Simulation summary

According to r²SCAN+rVV10, BaAg₂ (011) with a NiAl (110) overlayer has a work of separation of 1.62 J/m², a shortest distance across of 2.54 Å and a contact potential of 2.56 eV.